Q: What does r²SCAN+rVV10 give for C13H15NO [P-1, no. 2]?
A: The cell volume V is 495.0 Å³ and the number of formula units Z is 2.

Q: What does hybrid DFT (HSE06) give for HgCdSSe [P3m1, no. 156]?
A: The volume of the conventional unit cell is 329.4 Å³ and the number of formula units Z is 3.

Q: What does DFT (r2SCAN) give for HfSi2 [P4/nmm, no. 129]?
A: The conventional cell volume is 99.66 Å³ and the number of atoms in the cell is 6.

Q: What does DFT (r2SCAN) give for In2GaSb3 [P-3m1]?
A: The cell volume (6 atoms) is 159.9 Å³ and the volume per atom is 26.65 Å³.

Q: What does DFT-PBE give for Sn2SrPbO6 [P4/mmm, no. 123]?
A: The unit cell volume is 139.8 Å³, the number of atoms in the cell is 10 and the volume per atom is 13.98 Å³.

Task: estimate the DFT (r2SCAN) result for Pd3NiS4 [P42/m].
Answer: conventional cell volume 267.7 Å³, number of atoms in the cell 16 and volume per atom 16.73 Å³

Task: estimate the PBE+D3(BJ) result for GeCrTe3 [R-3].
Answer: cell volume (hexagonal axes, Z = 6) 794.9 Å³ and volume per atom 26.50 Å³

Task: estimate the DFT-PBEsol result for AlGaIn2Se6 [R3, no. 146].
Answer: cell volume (hexagonal axes) 693.6 Å³, number of formula units Z 3 and volume per atom 23.12 Å³

Q: What does WC give for Li2KCsTe2 [P4mm, no. 99]?
A: The volume of the conventional unit cell is 194.5 Å³ and the number of formula units Z is 1.

Task: estimate the MACE-MPA-0 (machine-learned potential) result for HfGeO4 [P-4m2, no. 115].
Answer: cell volume V 64.71 Å³, number of atoms in the cell 6 and volume per atom 10.79 Å³

Task: estimate the DFT-PBEsol result for AlIn2Sc4N7 [I4mm, no. 107].
Answer: unit cell volume (Z = 2) 315.8 Å³

Q: What does DFT (r2SCAN) give for Pd5Ni3Te [C2/m, no. 12]?
A: The volume of the unit cell (Z = 4) is 526.3 Å³ and the volume per atom is 14.62 Å³.

Task: estimate the DFT-PBE result for ordered Zr0.25Hf0.75O2 [C2/m, no. 12].
Answer: cell volume V (24 atoms) 306.9 Å³

Task: estimate the DFT (r2SCAN) result for Os6WNb [P-3m1, no. 164].
Answer: unit cell volume 235.4 Å³ and number of formula units Z 2

Task: estimate the PET-OMat-S (machine-learned potential) result for Ti2NiMnO6 [R3, no. 146].
Answer: unit cell volume (hexagonal axes, 30 atoms) 323.9 Å³

Q: What does DFT-PBEsol give for FeB [Pnma, no. 62]?
A: The volume of the unit cell (Z = 4) is 61.69 Å³.

Q: What does hybrid DFT (HSE06) give for Sn5Zn2Hf4 [P2/m, no. 10]?
A: The unit-cell volume (11 atoms) is 234.0 Å³.

Task: estimate the r²SCAN+rVV10 result for Al4AuCo3 [P3m1, no. 156].
Answer: conventional cell volume 110.1 Å³, number of formula units Z 1 and volume per atom 13.77 Å³

Q: What does DFT (r2SCAN) give for RuNbO4 [Cmmm, no. 65]?
A: The unit cell volume is 134.4 Å³, the number of atoms in the cell is 12 and the volume per atom is 11.20 Å³.

Task: estimate the DFT (r2SCAN) result for SmLiO2 [Pnma, no. 62].
Answer: volume of the conventional unit cell (16 atoms) 190.1 Å³

Q: What does MEAM (force field) give for MnFe3 [C2/m]?
A: The cell volume is 95.44 Å³, the number of formula units Z is 2 and the volume per atom is 11.93 Å³.

Task: estimate the DFT (r2SCAN) result for NbLi3O4 [P2/c, no. 13].
Answer: unit cell volume 148.5 Å³ and number of formula units Z 2

Q: What does DFT (r2SCAN) give for Mg2PbSnSeTe3 [Pm, no. 6]?
A: The unit cell volume is 268.1 Å³ and the number of atoms in the cell is 8.

Q: What does PET-OMAD-S (machine-learned potential) give for In4Se3 [Pnnm]?
A: The unit-cell volume (Z = 4) is 755.6 Å³.

Task: estimate the DFT-PBEsol result for HgIn2Te2 [P21/m, no. 11].
Answer: unit-cell volume 295.3 Å³, number of atoms in the cell 10 and volume per atom 29.53 Å³

Q: What does hybrid DFT (HSE06) give for Cu3LiH4 [Pmn21, no. 31]?
A: The unit cell volume (Z = 2) is 132.5 Å³.

Q: What does DFT (r2SCAN) give for LiY [Pm-3m]?
A: The unit cell volume (Z = 1) is 52.42 Å³.

Q: What does MACE-MPA-0 (machine-learned potential) give for AgLaOSe [P3m1, no. 156] (remark: doubtful)?
A: The conventional cell volume (Z = 1) is 95.87 Å³ and the volume per atom is 23.97 Å³.

Q: What does DFT (LDA) give for matlockite PbFCl?
A: The unit cell volume is 113.4 Å³ and the number of formula units Z is 2.

Q: What does DFT-PBE give for SnZr2Sr3O9 [P4/mmm, no. 123]?
A: The unit cell volume (15 atoms) is 215.2 Å³.

Q: What does BEEF-vdW give for CuAu-type GaCuSe2?
A: The volume of the conventional unit cell is 92.95 Å³ and the number of formula units Z is 1.

Q: What does PET-MAD-S 1.6 (machine-learned potential) give for TaTlSe3 [Pnma, no. 62]?
A: The unit cell volume is 524.6 Å³, the number of atoms in the cell is 20 and the volume per atom is 26.23 Å³.